Q: What does r²SCAN with HSE06 band edges give for the Zn vacancy in O8Ti3Zn2 [P4_332, cubic] (at the defect's most favorable μ limit) (remark: further charges may be stable)?
A: The defect formation energy with E_F halfway between the VBM and CBM is 2.18 eV.

Task: estimate the r²SCAN+rVV10 result for Be4AlSbTe4 [R3m].
Answer: V/N 24 Å^3/atom

Task: estimate the r²SCAN+U result for Ba2NdWO6 [C2/m].
Answer: V/N 16 Å^3/atom

Q: What does r²SCAN give for Al2Au2La [P4/nmm, tetragonal]?
A: The DOS at the Fermi level (SOC included) is 0.52 per eV per atom.